Calculated properties

compound	symmetry	system	theory	result
YbPdAl(0 0 1) slab	Pnma	Yb termination above Pd	r2SCAN meta-GGA	surface relaxation Δz of the outer Yb atoms (relative to the slab center, outward positive) 0.03 angstrom
Ru5Si3	Pbam	(100) surface, ending in half a plane of Ru over half a plane of Ru and Si	r2SCAN meta-GGA	surface relaxation Δz of the outer Ru atoms (relative to the slab center, outward positive) -0.25 angstrom
Sr3Pt4Si2(1 0 0) slab	C2/m	half a plane of Sr termination above Sr and PtSi	r2SCAN meta-GGA	surface relaxation Δz of the outer Sr atoms (relative to the slab center, outward positive) -0.27 angstrom
beta-lead fluoride(1 1 0) slab	-	PbF2 termination above PbF2	r2SCAN meta-GGA	surface relaxation Δz of the outer Pb atoms (relative to the slab center, outward positive) -0.10 angstrom; surface relaxation Δz of the outer F atoms (relative to the slab center, outward positive) -0.16 angstrom
C18H16CdN14O2(0 1 -1) slab	P-1	H2N termination above HN	r2SCAN+rVV10	surface relaxation Δz of the outer N atoms (relative to the slab center, outward positive) -0.06 angstrom
LaAl4(0 0 1) slab	I4/mmm	half a plane of La termination above Al	r2SCAN meta-GGA	surface relaxation Δz of the outer La atoms (relative to the slab center, outward positive) -0.46 angstrom
Li4Ba3Bi4	Immm	(100) surface, ending in Li4Ba3Bi4 over Li4Ba3Bi4	r2SCAN+rVV10	surface relaxation Δz of the outer Li atoms (relative to the slab center, outward positive) 0.17 angstrom; surface relaxation Δz of the outer Bi atoms (relative to the slab center, outward positive) 0.02 angstrom
ε-tricopper antimonide(0 1 1) slab	-	Sb termination above Cu	r2SCAN meta-GGA	surface relaxation Δz of the outer Sb atoms (relative to the slab center, outward positive) 0.09 angstrom
La5YP6(1 3 1) slab	C2/m	La5YP6 termination above La5YP6	r2SCAN+rVV10	surface relaxation Δz of the outer P atoms (relative to the slab center, outward positive) -0.04 angstrom; surface relaxation Δz of the outer La atoms (relative to the slab center, outward positive) -0.05 angstrom; surface relaxation Δz of the outer Y atoms (relative to the slab center, outward positive) -0.22 angstrom
PbSb2O6-type strontium metaantimonate(0001) slab	P-31m	half a plane of Sr termination above 3 O	r2SCAN meta-GGA	surface relaxation Δz of the outer Sr atoms (relative to the slab center, outward positive) -0.47 angstrom
cubic perovskite BaMoO3(1 1 1) slab	-	half a plane of Mo termination above BaO3	r2SCAN meta-GGA	surface relaxation Δz of the outer Mo atoms (relative to the slab center, outward positive) -0.17 angstrom
CaCu2O3	Pmmn	(110) surface, ending in half a plane of O over Cu, O and Ca	r2SCAN meta-GGA	surface relaxation Δz of the outer O atoms (relative to the slab center, outward positive) -0.01 angstrom
BiScS2(01-12) slab	R-3m	S termination above BiSc	r2SCAN meta-GGA	surface relaxation Δz of the outer S atoms (relative to the slab center, outward positive) 0.07 angstrom
Y6PtSe2S3(1 1 -2) slab	C2/m	Y6PtSe2S3 termination above Y6PtSe2S3	r2SCAN meta-GGA	surface relaxation Δz of the outer Se atoms (relative to the slab center, outward positive) 0.20 angstrom; surface relaxation Δz of the outer S atoms (relative to the slab center, outward positive) 0.08 angstrom; surface relaxation Δz of the outer Pt atoms (relative to the slab center, outward positive) 0.02 angstrom
Y4RhZn2Al(01-12) slab	R-3m	Zn termination above Y	r2SCAN meta-GGA	surface relaxation Δz of the outer Zn atoms (relative to the slab center, outward positive) -0.26 angstrom
Pd2RhTe4(1 1 0) slab	C2/m	Te termination above Pd	r2SCAN meta-GGA	surface relaxation Δz of the outer Te atoms (relative to the slab center, outward positive) -0.17 angstrom
ZrRh(0 1 0) slab	Cmcm	Zr termination above Rh	r2SCAN meta-GGA	surface relaxation Δz of the outer Zr atoms (relative to the slab center, outward positive) -0.16 angstrom
BaZnSi(10-11) slab	P6_3/mmc	half a plane of Ba termination above Zn	r2SCAN meta-GGA	surface relaxation Δz of the outer Ba atoms (relative to the slab center, outward positive) -0.22 angstrom
Bi3InO6(21-34) slab	R-3	O termination above O and Bi2O	r2SCAN meta-GGA	surface relaxation Δz of the outer O atoms (relative to the slab center, outward positive) -1.05 angstrom
Rb2MnTe2(1 1 0) slab	Ibam	Rb termination above Te	r2SCAN+rVV10	surface relaxation Δz of the outer Rb atoms (relative to the slab center, outward positive) -0.17 angstrom
NdOs4B4(1 1 0) slab	P4_2/n	half a plane of Nd termination above B	r2SCAN meta-GGA	surface relaxation Δz of the outer Nd atoms (relative to the slab center, outward positive) -0.25 angstrom
silver tetraiodozincate(0 1 0) slab	Pmn2_1	Ag2I2 termination above Zn	r2SCAN+rVV10	surface relaxation Δz of the outer Ag atoms (relative to the slab center, outward positive) -0.84 angstrom; surface relaxation Δz of the outer I atoms (relative to the slab center, outward positive) 0.24 angstrom
cesium tetrabromozincate(1 0 0) slab	Pnma	Br termination above Cs	r2SCAN+rVV10	surface relaxation Δz of the outer Br atoms (relative to the slab center, outward positive) -0.10 angstrom
Ir2B3	P63/mmc	(10-11) surface, ending in B over B and IrB	r2SCAN meta-GGA	surface relaxation Δz of the outer B atoms (relative to the slab center, outward positive) -0.27 angstrom